r²SCAN gives KTiW3Si8N16 (P-6m2) a density of 5.14 g/cm³, an energy above competing phases of 15 meV/atom, a cohesive energy of 6.10 eV/atom and a states at Fermi level of 0.14 per eV per atom.
r²SCAN predicts that Sc8Ge3SbTe4 (R-3m) has an electrons per atom (filled shells, Sb 5s) of 1.6, a band centre from the Fermi level (filled shells, Sb 5s) of -9.89 eV, an electrons per atom (filled shells, Sb 5p) of 4.0, a band centre from the Fermi level (filled shells, Sb 5p) of -2.89 eV, an electrons per atom (filled shells, Te 5s) of 1.7 and a band centre from the Fermi level (filled shells, Te 5s) of -12.17 eV.
B1WC predicts that Cd₂Zn₂STe₃ (R3m, No. 160) (lattice fixed to that of Hg₂Zn₂STe₃) has a calculated smallest direct gap of 0.918 eV.
r²SCAN predicts that HfNiSb (P6̄m2, No. 187) has a resistivity times mean free path along worst axis of 14.8 ×10⁻¹⁶ Ω m².